Compound & Symmetry & Method & Magnetic moment per formula unit [μB] \\
\hline
MgCN2 & I-42d & r²SCAN & 0.00 \\